Zn₄Y [Cmcm] by r2SCAN meta-GGA → product of resistivity and electron mean free path along the least favourable axis 15.0 ×10⁻¹⁶ Ω m²
titanium (Ti) [Ibam] by r2SCAN meta-GGA → product of resistivity and electron mean free path along the least favourable axis 33.7 ×10⁻¹⁶ Ω m²